Simulation summary

r2SCAN predicts that CrTa (space group P6<sub>3</sub>/mmc, No. 194) has a formation energy per atom of 0.1 eV per atom. PET-OMat-S (machine-learned potential) gives AuCu<sub>2</sub>In (space group P4/mmm, No. 123) a formation energy per atom of -0.1 eV per atom. r2SCAN gives TiU<sub>2</sub> (space group P6/mmm, No. 191) a formation energy per atom of -0.1 eV per atom. r2SCAN+rVV10 gives Br<sub>8</sub>Hg<sub>2</sub>KRh (space group P-1, No. 2) a formation energy per atom of -0.8 eV per atom. r2SCAN predicts that Pt<sub>5</sub>Sc<sub>2</sub>Zn (space group Pbam, No. 55) has a formation energy per atom of -1.1 eV per atom. SG4 predicts that SnW<sub>3</sub> (space group Pm-3n, No. 223) has a formation energy per atom of 0.3 eV per atom. PBEsol gives Zr2MoTc (space group Fm-3m) a formation energy per atom of -0.1 eV per atom. HSE06+D3(BJ) predicts that ordered HfSe<sub>2</sub>Br<sub>0.5</sub>Cl<sub>1.5</sub> (space group P1, No. 1) has a formation energy per atom of -1.4 eV per atom.